{"compound": "antimony arsenide (SbAs)", "space_group": "R3m", "method": "r²SCAN+rVV10", "real part of the dielectric function at 633 nm": 3.3, "Im(ε) at 633 nm": 38}
{"compound": "HoLaTl₂S₄", "space_group": "P2/m", "method": "r²SCAN+rVV10", "density of states effective mass for electrons [m_0]": 1.7, "effective conduction band density of states (300 K) [cm^-3]": 5.3e+19, "energy separation between the two lowest conduction bands [eV]": 0.03, "hole effective mass m_h* [m_0]": 0.41, "hole density-of-states effective mass [m_0]": 0.44, "effective density of states in the valence band at 300 K [cm^-3]": 7.2e+18}
{"compound": "Co₅Ba₅O₁₃Cl", "space_group": "C2/m", "method": "r²SCAN+U", "Co–O nearest-neighbor distance [Å]": 1.75, "Ba–O nearest-neighbor distance [Å]": 2.63, "Ba–Cl nearest-neighbor distance [Å]": 2.96}
{"compound": "InRhCa₂Ba", "space_group": "P4/mmm", "method": "r²SCAN", "interband contribution to ε_2 at 0.5 eV": 29, "interband contribution to ε_2 at 0.75 eV": 16, "interband contribution to ε_2 at 1 eV": 14, "interband contribution to ε_2 at 1.25 eV": 14, "interband contribution to ε_2 at 1.5 eV": 12, "interband contribution to ε_2 at 2 eV": 12}
{"compound": "Sn₃SeS₂", "space_group": "P3̄m1", "method": "HSE06 with spin–orbit coupling", "intrinsic conductivity per unit relaxation time (σ/τ) at T = 300 K [×10¹⁸ per Ω m s]": 0.52, "intrinsic conductivity per unit relaxation time (σ/τ) at T = 600 K [×10¹⁸ per Ω m s]": 4.7, "intrinsic conductivity per unit relaxation time (σ/τ) at T = 900 K [×10¹⁸ per Ω m s]": 11}
{"compound": "Cu₂Hf₂Th₂O", "space_group": "I4/mmm", "method": "r²SCAN", "average volume per atom [A^3/atom]": 20}
{"compound": "InAuMgCa", "space_group": "C2/m", "method": "r²SCAN+SOC", "average volume per atom [A^3/atom]": 24}
{"compound": "non-crystalline (La₂O₃)₀.₅₈₇(TiO₂)₀.₄₁₃", "method": "r²SCAN+rVV10", "remark": "a learned potential made the glass", "site-averaged La Born charge [e]": 4.16, "site-averaged O Born charge [e]": -2.56, "site-averaged Ti Born charge [e]": 4.26}
{"compound": "SrCu2O2", "space_group": "I41/amd", "system": "Se substituting for O, 1 in 20", "method": "HSE06", "lattice constant a [Å]": 5.558, "lattice parameter c [Å]": 9.902, "average bond length at the dopant site (2 nearest neighbors) [Å]": 2.200, "per-atom volume change ΔV/V_0 [%]": 3.343}
{"compound": "Hg₃S₂Se", "space_group": "R3m", "method": "r²SCAN0", "calculated direct gap E_g,dir [eV]": 0.841}
{"compound": "YKP₂Se₆", "space_group": "P2₁2₁2₁", "method": "r²SCAN with spin–orbit coupling", "band gap E_g including spin-orbit coupling (r2SCAN) [eV]": 2.23}
{"compound": "P63/mmc VP(10-10) on I4/mmm Ca2ZnN2(110)", "method": "r²SCAN+rVV10", "remark": "this method failed a lab check: work of separation", "work of separation [J/m^2]": 1.15}